Simulation summary

Formula	Space group	Functional	Result
Hg7O6Cl2	P-1	r2SCAN+D4	cell volume V 281.4 Å³; number of atoms in the cell 15; volume per atom 18.76 Å³
SnC	P63mc, hexagonal	r2SCAN	cell volume V (Z = 4) 128.7 Å³
cubic AlAs	-	r2SCAN	conventional cell volume (8 atoms) 183.6 Å³
La3Ni2	I4/mmm, tetragonal	r2SCAN	unit cell volume (Z = 2) 259.2 Å³
AgGaGeSiP4	I-4	r2SCAN	cell volume 321.3 Å³; number of formula units Z 2
rock-salt CdSe	-	r2SCAN+rVV10	unit cell volume (Z = 4) 181.9 Å³; volume per atom 22.74 Å³
Heusler Co2FeSn	Fm-3m, cubic	r2SCAN	volume of the conventional unit cell (16 atoms) 211.8 Å³
ScNiAl	P4122, tetragonal	r2SCAN	conventional cell volume (12 atoms) 184.3 Å³